compound & space group & method & remark & result \\
\hline
Zr4SiC2 & Cmcm & r2SCAN & - & total spin moment per formula unit 0.00 μB \\
Sn2SiO6 & Pnnm & r2SCAN+rVV10 & - & magnetic moment 0.00 μB per formula unit \\
BaEu3O4 & Pm-3m & PBE & another spin order may be lower & total magnetic moment per formula unit 20.97 μB \\
MgCdNiF6 & P-31c & PBE+U & another spin order may be lower & magnetic moment 2.00 μB/formula unit \\
NaNdO2 & R-3m & PBEsol+SOC & other calculations of this phase find no net moment & total magnetic moment per formula unit 2.96 μB \\
CaSc3Zn8 & Pmmm & r2SCAN+rVV10 & - & magnetic moment 0.00 μB/formula unit \\
PdAgGa2 & P4_2/mnm & r2SCAN & - & total spin moment 0.00 μB per formula unit \\
K2InNiP2 & Cmce & PBE & - & magnetic moment 0.00 μB per formula unit \\
Lu2Y3P4 & C2/m & r2SCAN & - & magnetic moment per formula unit 0.00 μB \\
HgCoF5 & P2_1/c & PBE+U & - & total spin moment 0.00 μB/formula unit \\
Ni10Al7Bi & I4/mmm & r2SCAN & - & total magnetic moment per formula unit 0.00 μB \\
Na3P & Fm-3m & HSE06 & - & magnetic moment per formula unit 0.00 μB \\
NaGdBr4 & P2/c & r2SCAN & - & total magnetic moment per formula unit 0.00 μB \\
CaIn3 & Pm-3m & MS2 & - & magnetic moment per formula unit 0.00 μB \\
CoMo3 & C2/m & LDA & another spin order may be lower & magnetic moment 1.15 μB/formula unit \\
LaCo2SiAs & I4mm & mBEEF & another spin order may be lower & net magnetic moment 1.60 μB/formula unit \\
Pr2Mo2C3 & P2_1/c & r2SCAN & 4f moments left out & total magnetic moment 0.00 μB/formula unit \\
Mn3FeV2Al2 & Fmmm & AM05 & doubtful; another spin order may be lower & net moment 2.87 μB/formula unit \\
RbNbOCl4 & C2 & r2SCAN+rVV10 & - & net moment per formula unit 0.00 μB \\
BiNbSe4 & P3 & r2SCAN+rVV10 & the magnetic order is undecided & magnetic moment per formula unit 0.87 μB \\
W2Mn3Si & P63/mmc & r2SCAN & - & total magnetization 0.00 μB per formula unit \\
Y2Co2O3S3 & P-4m2 & PBEsol & another spin order may be lower & magnetic moment 1.27 μB/formula unit \\
Rb2AgNbS4 & Fddd & r2SCAN & - & net magnetic moment 0.00 μB per formula unit \\
CaAgSF & Ibam & r2SCAN & - & magnetic moment 0.00 μB/formula unit \\
CaTi2Te5 & P-1 & r2SCAN & - & total spin moment per formula unit 0.00 μB \\
GaAl3Se6 & P6 & r2SCAN & - & net magnetic moment 0.00 μB/formula unit \\
NaPuO3 & Pnma & r2SCAN & - & total magnetic moment per formula unit 3.0 μB \\
EuIrGe3 & I4mm & B3LYP & - & net moment 6.94 μB/formula unit \\
HfZrW4 & F-43m & r2SCAN & - & magnetic moment per formula unit 0.00 μB \\
Cu3ScSe3 & R-3 & r2SCAN & - & total magnetization per formula unit 0.00 μB \\
Y3VPt12 & P4/mmm & r2SCAN & - & magnetic moment per formula unit 0.86 μB \\
Ti3AgN & Pm-3m & r2SCAN & - & net moment 0.00 μB/formula unit \\